Ca3PdSb2 in Pnma was studied in r2SCAN+rVV10 shifted to the HSE06 gap, where its refractive index at 589 nm for light polarized along a equals 3.77, its refractive index along the b axis at 589 nm equals 3.99 and its refractive index along the c axis at 589 nm equals 3.49.

Within r2SCAN+U, monoclinic ZnCrF5 in C2/c is found to have an electron effective mass m_e* along the c direction of 0.75 m_0, an effective mass of electrons normal to the (100) plane of 4.5 m_0 and an electron effective mass along the b axis of 15 m_0.

tetragonal SrTe2 in I4/mcm was studied in r2SCAN+rVV10, where its formation energy per atom equals -1.34 eV atom⁻¹.

Na3AgPd2Te4 in Pmn21 was studied in r2SCAN+rVV10, where its shear modulus equals 12 GPa and its Young modulus equals 32 GPa.

Within r2SCAN+rVV10, monolayer antimonene on Mg(0001) is found to have a work per unit area to rigidly separate the interface of 0.469 J/m², an interfacial spacing of 2.794 Å, a work function Φ of the contact of 3.926 eV and a vacuum-level shift ΔE_vac upon sheet adsorption of 0.232 eV.

cubic Fe6PtPd in Fm-3m was studied in DFT-PBEsol, where its single-crystal elastic constant C44 equals 87.96 GPa, its largest atomic spin magnetic moment equals 2.621 Bohr magnetons, its magnetocrystalline anisotropy energy (positive for an easy axis) equals 0.000 meV per atom, its magnetocrystalline anisotropy constant K (K > 0 for an easy axis) equals 0.000 MJ/m³, its orbital magnetic moment of the most magnetic element equals 0.072 Bohr magnetons and its polycrystalline Poisson's ratio ν (Hill average) equals 0.383.

Within DFT-r2SCAN, rhombohedral tetraaluminium tricarbide in R-3m is found to have a binding energy E_b of the Frohlich hole polaron of 108 meV and a large-polaron binding energy for electrons of 53 meV.

rhombohedral CsTlO2 in R-3m was studied in r2SCAN+rVV10, where its magnetization M equals 0.00 μB/atom.

Within DFT-r2SCAN, hexagonal ordered Ti2In0.5Ga0.5C in P-6m2 is found to have a CIELAB lightness of 77, a CIE 1976 a* coordinate of -2, a CIE 1976 b* coordinate of 6 and a CIELAB chroma C* of 6.

tetragonal AgZnPS4 in I-4 (at T = 300 K) was studied in DFT-r2SCAN, where its wavenumber below which vibrational modes carry 50% of the heat current equals 24 1/cm and its wavenumber below which vibrational modes carry 90% of the heat current equals 83 1/cm.

Within DFT-r2SCAN, CsAg3S2 in C2/m is found to have an average QTAIM atomic volume of Cs of 36.7 Å³, an average QTAIM atomic volume of Ag of 19.3 Å³ and an average QTAIM atomic volume of S of 26.0 Å³.

Within r2SCAN+U+rVV10 shifted to the HSE06 gap, monoclinic FrKMnBr4 in P2_1/m is found to have a refractive index along a* (λ = 589 nm) of 1.77, a refractive index along the b axis at 589 nm of 1.77 and a refractive index along the c axis at 589 nm of 1.79.

Within DFT-r2SCAN, the germanium-germanium pair (GeSi–GeSi) in beta-trisilicon tetranitride is found to have an association energy ((Ge_{Si}–Ge_{Si})^0 from Ge_{Si}^0 + Ge_{Si}^0, positive if bound) of -0.05 eV and an association energy ((Ge_{Si}–Ge_{Si})^-2 from Ge_{Si}^-2 + Ge_{Si}^0, positive if bound) of 0.11 eV.

Within DFT-HSE06, tetragonal CdPt5P in P4/mmm is found to have a calculated energy gap of 0.00 eV.

A calcium vacancy (VCa) in monoclinic Ca3Ga2N4 in C2/c (at (0, 0.1, 0.25) on a 4e lattice site) was studied in r2SCAN with HSE06 band edges, where its number of unpaired electrons (q = -1) equals 1 and its number of unpaired electrons (q = -2) equals 0.00.

monoclinic C7H3NO4Pb in P2_1/c was studied in r2SCAN+rVV10 shifted to the HSE06 gap, where its refractive index in the long-wavelength limit equals 1.87, its high-frequency dielectric constant equals 3.48, its refractive index at a wavelength of 589 nm equals 1.91, its zero-frequency electronic birefringence Δn(0) equals 0.160, its birefringence at 589 nm equals 0.178 and its ν_d equals 25.

triclinic Cu2C3S3 in P-1 was studied in DFT-r2SCAN, where its shear modulus equals 24.6 GPa, its Young modulus equals 65.1 GPa, its Poisson's coefficient ν equals 0.32, its ρ_calc equals 3.65 g/cm3, its bulk modulus under hydrostatic loading equals 46.5 GPa and its Ranganathan–Ostoja-Starzewski anisotropy index equals 15.

The aluminum-silicon pair (AlSi–SiHf) in hafnon (hafnium(IV) silicate) was studied in DFT-HSE06 (remark: Al_Si–Si_Hf can rearrange into a lower defect; the host may rearrange around Al_Si–Si_Hf(+2); another spin is within 0.1 eV), where its total magnetisation (charge state +2) equals 3 Bohr magnetons.

Within r2SCAN+rVV10 with HSE06 band edges, fluorine incorporated on the selenium sublattice (FSe) in tetragonal In2Se2S in I4_1md (at the allowed chemical potentials that minimize its formation energy) (remark: further charges may be stable) is found to have a formation energy (E_F = E_g/2) of 0.94 eV.

Sc2Ir2Zn in Immm was studied in DFT-r2SCAN, where its absorptive part of the interband relative permittivity at 0.5 eV equals 37, its absorptive part of the interband relative permittivity at 0.75 eV equals 50, its absorptive part of the interband relative permittivity at 1 eV equals 31, its absorptive part of the interband relative permittivity at 1.25 eV equals 21, its absorptive part of the interband relative permittivity at 1.5 eV equals 17 and its absorptive part of the interband relative permittivity at 2 eV equals 15.

Within r2SCAN+rVV10, triclinic KCu2OsBr8 in P-1 is found to have a formation energy relative to the convex hull of 58 meV per atom, a cohesive energy E_c of 3.04 eV atom⁻¹, a ρ_calc of 4.74 g/cm3 and a DFT+SOC formation energy of -0.567 eV atom⁻¹.

tetragonal Sc4TiN5 in I4/mmm was studied in DFT-r2SCAN, where its absorption cross section per unit volume of a small sphere in water from 400 to 700 nm equals 8.0 μm²/μm³ and its absorption cross section per unit volume of a small sphere in water from 700 to 1350 nm equals 17 μm²/μm³.

Within BEEF-vdW, tetragonal CoPd3 in P4/nmm (remark: doubtful) is found to have a largest atomic spin magnetic moment of 1.846 Bohr magnetons. In experiments on CoPd3 (phase not stated), the ordered moment is 1.92 μB (for Co, neutron diffraction).

monoclinic HfPdZn11 in C2/m was studied in DFT-r2SCAN, where its electron occupation of the 5d subshell per hafnium atom equals 3.8, its mean energy of the filled hafnium 5d states measured from the Fermi level equals -1.96 eV, its electron occupation of the 4d subshell per palladium atom equals 9.6, its mean energy of the filled palladium 4d states measured from the Fermi level equals -3.69 eV, its electron occupation of the 3d subshell per zinc atom equals 10 and its mean energy of the filled zinc 3d states measured from the Fermi level equals -7.74 eV.